crystal, method, remark, result
BeTe(001) with a Hf overlayer, r2SCAN with HSE06 band edges, this method failed a lab check: a barrier's change between two contacts on one III–V crystal; this method failed a lab check: a barrier's change between two nitrides or other such compounds on Si or Ge, electron barrier 1.02 eV; hole barrier 1.39 eV
orthorhombic Cu3Sn(100)/tetragonal Sr4P2O(101) contact, r2SCAN+rVV10 with HSE06 band edges, this method failed a lab check: a barrier's change between two metals on one substrate, electron barrier 0.74 eV; hole barrier 1.16 eV
Cmcm ZrSi2(001) on P31c Si3N4(10-10), r2SCAN+rVV10 with HSE06 band edges, this method failed a lab check: a barrier's change between two metals on one substrate, electron barrier 4.18 eV; hole barrier 1.96 eV
"Si(111) with a CoSi2 overlayer, with Be segregated at the interface", r2SCAN with HSE06 band edges, this method failed its lab check, electron barrier 0.70 eV; hole barrier 0.42 eV
interface between NiAl(110) and ZrO2(001) (baddeleyite type), r2SCAN+rVV10 with HSE06 band edges, -, electron barrier 1.13 eV
cubic TbHg(110)/rhombohedral GaF3(01-12) contact, r2SCAN+rVV10 with HSE06 band edges, this method failed a lab check: a barrier's change between two metals on one substrate; 4f levels left out, electron barrier 1.86 eV; hole barrier 5.91 eV